First-principles data

T-YTaO₄ (I4₁/a), Y self-interstitial; r2SCAN with HSE06 band edges (remark: further charges may be stable); number of singly occupied orbitals in the +3 charge state 0.00; number of singly occupied orbitals in the +2 charge state 1; number of singly occupied orbitals in the +1 charge state 0.00; number of singly occupied orbitals in the 0 charge state 1